Mg4VO5 (space group I4/m) was studied in DFT (HSE06), where its band gap of the HSE06 run from which G0W0 starts equals 3.24 eV.
Within DFT (HSE06), Cu3MnNaO6Te (space group C2) (start: HSE06) is found to have a band gap of the HSE06 run from which G0W0 starts of 1.91 eV.